Computed values

Compound, Method, "Relative coherence contribution to the lattice thermal conductivity at 600 K (BTE, r2SCAN) [%]", Highest-to-lowest directional ratio of lattice thermal conductivity κl at 600 K obtained by solving the BTE with r2SCAN force constants, Smallest principal value of the lattice thermal conductivity tensor at 600 K from the Boltzmann transport equation with r²SCAN [W/m·K], Average phonon linewidth-to-frequency ratio at 600 K from the Boltzmann transport equation with r2SCAN [%], avg. lattice thermal conductivity (LTC) at 600 K with the r2SCAN meta-GGA [W/m·K]
lithium niobate-type MgTiO3, Boltzmann equation in r2SCAN, 14.31, 1.07, 5.83, 3.15, 6.09